Within DFT-r2SCAN, hexagonal Hf3NiRhPdAl3 (P-6) is found to have a maximum ρλ over the transport axes of 107 ×10⁻¹⁶ Ω m².
hexagonal YPd3Ga2 (P6/mmm) was studied in DFT-r2SCAN, where its maximum ρλ over the transport axes equals 17.1 ×10⁻¹⁶ Ω m².